According to HSE06, the V(O)–F(O) center in monoclinic ZrO2 has a binding energy of the complex for Fermi level at the host's own trapped hole's level (positive means attraction) of -0.30 eV, a binding energy of the complex for EF at midgap (positive means attraction) of -0.30 eV, a binding energy of the complex for EF at the CBM (positive means attraction) of 0.32 eV and a binding energy of the complex for neutral pair from neutral constituents (positive means attraction) of 0.40 eV.

According to PBE0, the N(O)–Al(Hf) center in monoclinic HfO2 (space group P21/c) (remark: the host may rearrange around N_O(+3)) has a binding energy of the complex for Al(Hf)^1- + N(O)^3+ ⇌ (Al(Hf)–N(O))^2+ (positive means attraction) of 2.97 eV.

At the HSE06 level, C on Al's site next to a vacancy of O in alpha-Al2O3 (space group R-3c) (remark: a lower state of C_Al–v_O(+4) may be missing; C_Al–v_O(+4) may not be converged; C_Al–v_O can rearrange into a lower defect) shows a binding energy of the complex for C(Al)^2+ + V(O)^2+ ⇌ (C(Al)–V(O))^4+ (positive means attraction) of 0.30 eV.